Calculated properties

Within Meep, on r2SCAN, hafnium selenide (HfSe5) (#63) is found to have a wire-grid PER at 365 nm of 13.4 dB and a transmission of the wire grid at 365 nm of 69 %.
Within Meep, on r2SCAN, scandium aluminum carbide (Sc3AlC4) (#71) is found to have a wire-grid PER at 365 nm of 17.2 dB and a transmission of the wire grid at 365 nm of 66 %.